Crystal, Space group, System, Method, Remark, Formation energy [eV]
tetragonal BaYB12, P4/mmm, "neutral B-site vacancy (site 1 of 3), 28-atom cell, from the pure elements", optPBE-vdW, -, 4.03
antiperovskite Mn3SnN, Pm-3m, "neutral Sn-site vacancy, Sn-rich", r²SCAN, ends as Mn on Sn's site beside a vacancy of Mn, 1.16
monoclinic Ti5O, C2/c, "neutral Ti-site vacancy (site 1 of 3), 36-atom cell, Ti-rich", SG4, doubtful: it includes the strain energy of another functional's geometry, 2.93
LaScPd6, P4/mmm, "neutral La vacancy, 32-atom cell, from the pure elements", PET-OMAD-S (machine-learned potential), -, 4.54